compound  space group  method  result
CsCu2Cl3  Cmcm  PBE  cell volume (24 atoms) 685.9 Å³
Ga3B2P5  Imm2  r2SCAN+rVV10  unit cell volume (Z = 2) 327.1 Å³; volume per atom 16.36 Å³
NbGeC2  P3m1  SevenNet-l3i5 (machine-learned potential)  unit-cell volume 214.5 Å³; number of atoms in the cell 16
KIn(SO4)2  C2/m  r2SCAN  unit cell volume (24 atoms) 351.1 Å³
ordered Ge0.375Si0.625  Pm  PBEsol  cell volume V (8 atoms) 168.8 Å³; volume per atom 21.10 Å³
NaZnAlN2  P2/m  r2SCAN  unit-cell volume (Z = 2) 118.4 Å³
BaSiF6  R-3  optPBE-vdW  unit cell volume (hexagonal axes) 337.8 Å³; number of formula units Z 3; volume per atom 14.08 Å³
Cr5Ge3  I4/mcm  SevenNet-l3i5 (machine-learned potential)  unit-cell volume 408.5 Å³; number of atoms in the cell 32; volume per atom 12.77 Å³
Sc6Zr2Ag  P-62m  PBEsol  volume of the conventional unit cell 200.0 Å³; number of atoms in the cell 9; volume per atom 22.22 Å³
Ti4Pt2SiGe3  Amm2  PBEsol  cell volume V 304.0 Å³; number of formula units Z 2
Ca3MgCu2  P4/mmm  PET-OMat-S (machine-learned potential)  volume of the conventional unit cell (Z = 1) 151.7 Å³
Ni4Ir2In2C  P4/mmm  r2SCAN  conventional cell volume (Z = 1) 115.6 Å³